According to r2SCAN with spin–orbit coupling, p-type carriers in tetragonal VInO4 [I4_1/amd] has a Seebeck coefficient at 900 K (doping 1e+18 per cm³) of 825 μV/K, a Seebeck coefficient at 900 K (doping 1e+19 per cm³) of 627 μV/K, a Seebeck coefficient at 900 K (doping 1e+20 per cm³) of 429 μV/K and a Seebeck coefficient at 900 K (doping 1e+21 per cm³) of 239 μV/K. According to r2SCAN with spin–orbit coupling, n-type conduction in monoclinic BiSr2SbO6 [C2/m] has a Seebeck coefficient at 900 K (doping 1e+18 per cm³) of -648 μV/K, a Seebeck coefficient at 900 K (doping 1e+19 per cm³) of -451 μV/K, a Seebeck coefficient at 900 K (doping 1e+20 per cm³) of -265 μV/K and a Seebeck coefficient at 900 K (doping 1e+21 per cm³) of -121 μV/K. According to r2SCAN with spin–orbit coupling, n-type conduction in tetragonal NbTe4 [P4/mcc] (remark: The undoped crystal's own electrons and holes change the coefficient by 10 μV/K or more up to 10²¹ per cm³ at 300 K, up to 10²¹ at 600 K and up to 10²¹ at 900 K, and the second set's often at heavier doping and lower temperature too. Those values hang on the overlap, and on giving electrons and holes the same relaxation time. r2SCAN can close a real gap. HSE06 gives these bands no gap) has a Seebeck coefficient at 900 K (doping 1e+18 per cm³) of -20 μV/K, a Seebeck coefficient at 900 K (doping 1e+19 per cm³) of -20 μV/K, a Seebeck coefficient at 900 K (doping 1e+20 per cm³) of -19 μV/K and a Seebeck coefficient at 900 K (doping 1e+21 per cm³) of -11 μV/K. At the HSE06 with spin–orbit coupling level, n-type conduction in hexagonal PtMg2Si [P6_3/mmc] shows a Seebeck coefficient at 900 K (doping 1e+18 per cm³) of 3 μV/K, a Seebeck coefficient at 900 K (doping 1e+19 per cm³) of 3 μV/K, a Seebeck coefficient at 900 K (doping 1e+20 per cm³) of 3 μV/K and a Seebeck coefficient at 900 K (doping 1e+21 per cm³) of 1 μV/K. According to HSE06, n-type conduction in hexagonal GaCdDy [P-62m] has a Seebeck coefficient at 900 K (doping 1e+18 per cm³) of -22 μV/K, a Seebeck coefficient at 900 K (doping 1e+19 per cm³) of -22 μV/K, a Seebeck coefficient at 900 K (doping 1e+20 per cm³) of -24 μV/K and a Seebeck coefficient at 900 K (doping 1e+21 per cm³) of -34 μV/K. According to r2SCAN with spin–orbit coupling, p-type carriers in triclinic BaSc2Se4O12 [P-1] has a Seebeck coefficient at 900 K (doping 1e+18 per cm³) of 754 μV/K, a Seebeck coefficient at 900 K (doping 1e+19 per cm³) of 556 μV/K, a Seebeck coefficient at 900 K (doping 1e+20 per cm³) of 358 μV/K and a Seebeck coefficient at 900 K (doping 1e+21 per cm³) of 161 μV/K.